Calculated properties

Compound, Symmetry, Method, Result
Sr4CrTa3O12, #229, r2SCAN+U, field gradient's asymmetry (Ta) 0.00; quadrupole coupling size (Ta) 137 MHz; highest NQR line (Ta) 29.3 MHz
Hf2NiPt9, P4/mmm, r2SCAN, field gradient's asymmetry (Hf) 0.07
TiCo2Au, #123, r2SCAN, field gradient's asymmetry (Ti) 0.00; field gradient Vzz (Co) -1.04 ×10²¹ V/m²
ordered Ba0.125Sr0.5Ca0.375, #123, r2SCAN, field gradient's asymmetry (Ba) 0.05; field gradient's asymmetry (Sr) 0.08
YScTeS, #160, r2SCAN, field gradient's asymmetry (Te) 0.00; field gradient Vzz (S) -1.72 ×10²¹ V/m²; field gradient's asymmetry (S) 0.00; quadrupole coupling size (S) 2.89 MHz; highest NQR line (S) 1.44 MHz
K4CaZn3F12, #229, r2SCAN, field gradient's asymmetry (Zn) 0.00; quadrupole coupling size (Zn) 9.65 MHz; highest NQR line (Zn) 2.90 MHz
Mg2Zn2Sn, #65, r2SCAN, field gradient's asymmetry (Sn) 0.15
HfRhIrIn, I-4m2, r2SCAN, field gradient's asymmetry (Hf) 0.00; field gradient's asymmetry (Rh) 0.00